Simulation summary

PET-OMat-S (machine-learned potential) predicts that CrRh₆Sn [P4/mmm, no. 123] has a conventional cell volume of 115.6 Å³ and a number of atoms in the cell of 8.
BEEF-vdW predicts that WB₂ [R3̄m, no. 166] has a conventional cell volume (hexagonal axes, 18 atoms) of 166.4 Å³.
DFT (r2SCAN) predicts that LiC₂O₂ [C2/m, no. 12] has a conventional cell volume of 218.3 Å³ and a number of formula units Z of 4.
hybrid DFT (HSE06) gives Y₃CuZrS₇ [P6₃mc, no. 186] a conventional cell volume (Z = 2) of 514.1 Å³.
r²SCAN+SOC gives Ti₄C₅ [I4/m, no. 87] a conventional cell volume (Z = 2) of 201.4 Å³ and a volume per atom of 11.19 Å³.
HISS predicts that Mo₂TiVO₈ [Cmmm, no. 65] (remark: not the ground state) has a conventional cell volume of 250.0 Å³ and a number of atoms in the cell of 24.
GFN1-xTB (tight binding) gives Ga₇AlN₂As₆ [R3, no. 146] a conventional cell volume (hexagonal axes, 48 atoms) of 903.8 Å³.
vdW-DF-cx gives BiSb₃Se₂Te₄ [Cm, no. 8] a conventional cell volume of 631.9 Å³ and a number of atoms in the cell of 20.
DFT (r2SCAN) predicts that MoFe₂Ni₉ [P4/mmm, no. 123] has a conventional cell volume of 133.3 Å³ and a number of atoms in the cell of 12.
r²SCAN+rVV10 gives HgGa6SnAs8 [F-43m] a conventional cell volume (Z = 4) of 1531 Å³.
DFT (r2SCAN) gives CeYNi2P2 [P-3m1] a conventional cell volume of 103.7 Å³ and a number of formula units Z of 1.
MS0 predicts that Mg₂YAu₂ [I4/mmm, no. 139] has a conventional cell volume (10 atoms) of 211.4 Å³.